Calculated properties

Na2MgSnTe4 (P2/m); HISS; unit cell volume 236.9 Å³; number of atoms in the cell 8; volume per atom 29.61 Å³
GaNiTbSi (No. 141); DFT (PBE); unit cell volume 554.9 Å³; number of atoms in the cell 32
Ta4Au (I4/m); PET-OMAD-S (machine-learned potential); unit cell volume (Z = 2) 174.7 Å³
YCa2S3 (No. 164); mBEEF; unit cell volume (Z = 1) 136.5 Å³; volume per atom 22.74 Å³
GaHf2C (No. 194); r2SCAN+SOC; unit cell volume (8 atoms) 129.2 Å³
PdAuSn8 (C222); DFT (PBE); unit cell volume 512.7 Å³; number of formula units Z 2; volume per atom 25.63 Å³
ScMnPd2 (P4/mmm); DFT (r2SCAN); unit cell volume 64.44 Å³; number of formula units Z 1; volume per atom 16.11 Å³
CuAu-ordered GaInP2 (No. 115); GFN1-xTB (tight binding); unit cell volume 96.26 Å³; number of atoms in the cell 4
InAlAsP (P3m1); optB88-vdW; unit cell volume 100.0 Å³; number of formula units Z 1
LiKTe2 (No. 194); PBE+D4; unit cell volume 268.6 Å³; number of formula units Z 2; volume per atom 33.57 Å³
ZrAuZn4 (P6/mmm); DFT (r2SCAN); unit cell volume (Z = 1) 95.74 Å³
germanium-I; DFT (PBE); unit cell volume 191.9 Å³; number of atoms in the cell 8; volume per atom 23.99 Å³